- CeK3Pu2Se6 [No. 12]: r2SCAN+rVV10 other spins edge below the valence band top 1.65 eV, other spins edge above the conduction band bottom 1.00 eV
- Eu3LaO16V4 [No. 21]: r2SCAN meta-GGA other spins edge below the valence band top 0.25 eV, other spins edge above the conduction band bottom 2.71 eV
- Rb2AgPuBr6 [P21/c]: r2SCAN+U other spins edge below the valence band top 0.41 eV, other spins edge above the conduction band bottom 1.59 eV
- F6LiNa2Pd [No. 14]: r2SCAN meta-GGA other spins edge below the valence band top 1.10 eV, other spins edge above the conduction band bottom 0.47 eV
- Rb3CoO3 [P63/m]: r2SCAN+U other spins edge below the valence band top 0.64 eV, other spins edge above the conduction band bottom 0.20 eV
- Br2EuH2O2Pb [No. 8]: r2SCAN meta-GGA other spins edge below the valence band top 3.60 eV, other spins edge above the conduction band bottom 0.04 eV
- HgI6PaTl2 [No. 146]: r2SCAN+rVV10 other spins edge below the valence band top 1.04 eV, other spins edge above the conduction band bottom 0.51 eV
- CuNiV4O12 [C2]: r2SCAN+U other spins edge below the valence band top 0.11 eV, other spins edge above the conduction band bottom 0.87 eV
- B6Ba2MnO12 [No. 148]: r2SCAN+U other spins edge below the valence band top 1.74 eV, other spins edge above the conduction band bottom 0.10 eV
- BaF8Li2Np [No. 5]: r2SCAN+U other spins edge below the valence band top 1.99 eV, other spins edge above the conduction band bottom 0.85 eV
- C8H16Cl2O4Pu [No. 2]: r2SCAN+rVV10 other spins edge below the valence band top 0.10 eV, other spins edge above the conduction band bottom 0.26 eV
- CoF6NiSr [No. 163]: r2SCAN+U other spins edge below the valence band top 0.73 eV, other spins edge above the conduction band bottom 0.47 eV
- I6KNaPa [No. 163]: r2SCAN+rVV10 other spins edge below the valence band top 1.55 eV, other spins edge above the conduction band bottom 0.50 eV
- Rb3Ce2NpS6 [C2/m]: r2SCAN+rVV10 other spins edge below the valence band top 2.18 eV, other spins edge above the conduction band bottom 0.26 eV
- Cu7Mn11O24 [C2/m]: r2SCAN+U other spins edge below the valence band top 0.62 eV, other spins edge above the conduction band bottom 1.14 eV
- KCeBr3 [C2/m]: r2SCAN+U other spins edge below the valence band top 3.27 eV, other spins edge above the conduction band bottom 0.03 eV
- EuH6IrNa [No. 216]: r2SCAN meta-GGA other spins edge below the valence band top 3.53 eV, other spins edge above the conduction band bottom 0.12 eV
- CuMg2O8V2 [No. 14]: r2SCAN meta-GGA other spins edge below the valence band top 0.09 eV, other spins edge above the conduction band bottom 1.53 eV
- RbNi4(PO4)3 [Pnnm]: r2SCAN+U other spins edge below the valence band top 0.36 eV, other spins edge above the conduction band bottom 0.21 eV
- Fe10O9F11 [P1]: r2SCAN+U other spins edge below the valence band top 0.89 eV, other spins edge above the conduction band bottom 0.05 eV
- Sr2NpS4 [Pbam]: r2SCAN+rVV10 other spins edge below the valence band top 0.89 eV, other spins edge above the conduction band bottom 0.95 eV